DFT results

crystal & space group & functional & result \\
\hline
V4WRu & P4/mmm & r2SCAN+SOC & unit-cell volume 81.61 Å³; number of atoms in the cell 6 \\
CaZrP2 & R-3m & LDA & unit cell volume (hexagonal axes) 238.6 Å³; number of atoms in the cell 12 \\
BaPd3Al2 & P6/mmm & r2SCAN & unit cell volume 115.9 Å³; number of atoms in the cell 6 \\
BaReF6 & R-3 & PBEsol & unit-cell volume (hexagonal axes) 545.4 Å³; number of formula units Z 3 \\
NO2 & P-1 & r2SCAN+D4 & cell volume V 77.50 Å³; number of atoms in the cell 6 \\
Ce2PuN3 & Immm & r2SCAN & unit cell volume (12 atoms) 191.3 Å³ \\
TlScTi2S6 & Pmm2 & PBEsol & unit cell volume (10 atoms) 211.2 Å³ \\
Ag3Ga2 & P-3m1 & PET-OMat-S (machine-learned potential) & unit cell volume (Z = 1) 94.86 Å³; volume per atom 18.97 Å³ \\
MgVN2 & R-3m & MS1 & unit cell volume (hexagonal axes, Z = 3) 109.8 Å³ \\
La2NiCoO6 & R-3 & HSE06 & volume of the conventional unit cell (hexagonal axes, 30 atoms) 340.2 Å³ \\
Ga3B2As5 & I-4m2 & PET-MAD-S 1.6 (machine-learned potential) & unit-cell volume 376.1 Å³; number of atoms in the cell 20 \\
Pt4Al3Ge & R3 & r2SCAN & unit cell volume (hexagonal axes) 354.7 Å³; number of formula units Z 3; volume per atom 14.78 Å³ \\
Sn12Ge11SeO48 & P2/m & B3LYP & unit cell volume 792.7 Å³; number of atoms in the cell 72; volume per atom 11.01 Å³ \\
Cd5Se2STe2 & Imm2 & r2SCAN & unit cell volume 609.9 Å³; number of atoms in the cell 20; volume per atom 30.50 Å³ \\
LaAlO3 & Imma & HSE06 & conventional cell volume 216.6 Å³; number of formula units Z 4 \\
CoPt2Al4 & C2/m & SevenNet-0 (machine-learned potential) & unit cell volume 214.1 Å³; number of atoms in the cell 14 \\
orthorhombic NiSi & Pnma & SevenNet-l3i5 (machine-learned potential) & unit cell volume 97.53 Å³; number of formula units Z 4; volume per atom 12.19 Å³ \\
epsilon-Cu3Sn & Cmcm & PET-OMATPES (a learned potential that was trained on r2SCAN), at its own relaxed structure and not DFT's & conventional cell volume 1121 Å³; number of formula units Z 20 \\
AuAl & R-3m & PBEsol & unit-cell volume (hexagonal axes, 6 atoms) 99.44 Å³ \\
Ba3Au3Ga & C2/m & r2SCAN & unit cell volume (28 atoms) 879.5 Å³ \\
WTiRu2O8 & P2/m & r2SCAN & conventional cell volume (Z = 1) 129.0 Å³ \\
Au2CuIn & P-6m2 & PBEsol & volume of the unit cell (4 atoms) 68.12 Å³ \\
In2AsN & P4/mmm & r2SCAN+SOC & unit cell volume (4 atoms) 72.46 Å³; volume per atom 18.11 Å³ \\
Cs2BeHfO4 & I-4 & r2SCAN & unit cell volume 286.2 Å³; number of atoms in the cell 16 \\
Ge2Sb4STe7 & Pm & r2SCAN+rVV10 & unit-cell volume 421.9 Å³; number of atoms in the cell 14; volume per atom 30.13 Å³ \\
Zn20Ge2Si18AsN39 & P1 & r2SCAN & unit cell volume (80 atoms) 846.4 Å³ \\
Cu2GaAlTe4 & I-4 & r2SCAN+rVV10 & cell volume V 432.3 Å³; number of formula units Z 2 \\
GaAl6As7 & R3m & r2SCAN & cell volume (hexagonal axes, Z = 3) 960.4 Å³ \\
CaPt2AlGe & P4/nmm & r2SCAN & conventional cell volume 185.0 Å³; number of formula units Z 2 \\
Be2Ge2PBiAs2 & C2 & SCAN+rVV10 & volume of the conventional unit cell 330.0 Å³; number of atoms in the cell 16; volume per atom 20.63 Å³ \\
WMoC & P31m & r2SCAN & volume of the unit cell 112.0 Å³; number of atoms in the cell 9; volume per atom 12.45 Å³ \\
MgAgZn2Se4 & Ama2 & PBEsol & unit cell volume 766.5 Å³; number of formula units Z 4; volume per atom 23.95 Å³ \\